Calculated properties

| crystal | symmetry | functional | remark | result |
|---|---|---|---|---|
| PtLaGe | I41md, tetragonal | r2SCAN meta-GGA | metallic, and in good metals electrons carry most of the heat | electronic thermal conductivity by Wiedemann Franz at 300 K 6.1 W/(m K); bulk over shear modulus 3.29; longitudinal sound speed 3.95 km/s; transverse sound speed 1.84 km/s; mean sound speed 2.07 km/s; Debye temperature 216 K; minimum lattice thermal conductivity 0.52 W/(m K) |
| Pt2HoSi | Pnma, orthorhombic | r2SCAN meta-GGA | metallic, and in good metals electrons carry most of the heat | electronic thermal conductivity by Wiedemann Franz at 300 K 12 W/(m K); bulk over shear modulus 2.74; longitudinal sound speed 4.15 km/s; transverse sound speed 2.06 km/s; mean sound speed 2.31 km/s; Debye temperature 266 K; minimum lattice thermal conductivity 0.69 W/(m K) |
| Zr2YB6 | P6/mmm, hexagonal | r2SCAN meta-GGA | metallic, and in good metals electrons carry most of the heat | electronic thermal conductivity by Wiedemann Franz at 300 K 92 W/(m K); bulk over shear modulus 1.01; longitudinal sound speed 9.33 km/s; transverse sound speed 6.09 km/s; mean sound speed 6.68 km/s; Debye temperature 898 K; minimum lattice thermal conductivity 2.4 W/(m K) |
| SnIrTm | P-62m, hexagonal | r2SCAN meta-GGA | metallic, and in good metals electrons carry most of the heat | electronic thermal conductivity by Wiedemann Franz at 300 K 16 W/(m K); bulk over shear modulus 2.79; longitudinal sound speed 3.92 km/s; transverse sound speed 1.93 km/s; mean sound speed 2.16 km/s; Debye temperature 236 K; minimum lattice thermal conductivity 0.58 W/(m K) |
| CuHfGe2 | P4/nmm, tetragonal | r2SCAN meta-GGA | metallic, and in good metals electrons carry most of the heat | electronic thermal conductivity by Wiedemann Franz at 300 K 34 W/(m K); bulk over shear modulus 1.70; longitudinal sound speed 4.85 km/s; transverse sound speed 2.78 km/s; mean sound speed 3.09 km/s; Debye temperature 364 K; minimum lattice thermal conductivity 0.91 W/(m K) |
| BaPdAs | P-6m2 | r2SCAN+rVV10 | metallic, and in good metals electrons carry most of the heat | electronic thermal conductivity by Wiedemann Franz at 300 K (r2SCAN) 23 W/(m K); bulk over shear modulus 2.48; longitudinal sound speed 3.92 km/s; transverse sound speed 2.01 km/s; mean sound speed 2.25 km/s; Debye temperature 227 K; minimum lattice thermal conductivity 0.51 W/(m K) |
| Sc5SiS4 | I4/m, tetragonal | r2SCAN meta-GGA | metallic, and in good metals electrons carry most of the heat | electronic thermal conductivity by Wiedemann Franz at 300 K 33 W/(m K); bulk over shear modulus 1.54; longitudinal sound speed 7.26 km/s; transverse sound speed 4.28 km/s; mean sound speed 4.74 km/s; Debye temperature 536 K; minimum lattice thermal conductivity 1.3 W/(m K) |
| CaBe2Ge2-type Ni2NdAs2 | - | r2SCAN meta-GGA | metallic, and in good metals electrons carry most of the heat | electronic thermal conductivity by Wiedemann Franz at 300 K 25 W/(m K); bulk over shear modulus 2.23; longitudinal sound speed 5.00 km/s; transverse sound speed 2.65 km/s; mean sound speed 2.96 km/s; Debye temperature 346 K; minimum lattice thermal conductivity 0.88 W/(m K) |